Within HSE06, ordered Ba0.75Ca0.25S (P4/mmm) is found to have a calculated minimum direct band gap of 3.063 eV.